1. orthorhombic lutetium orthovanadate (LuVO4) [Cmcm, orthorhombic]: r2SCAN occupation n_5d per Lu atom 1.1, lutetium 5d band centre (filled states only, valence band top at zero) -2.69 eV, occupation n_4f per Lu atom 14, lutetium 4f band centre (filled states only, valence band top at zero) -1.59 eV, occupation n_3d per V atom 2.9, vanadium 3d band centre (filled states only, valence band top at zero) -3.00 eV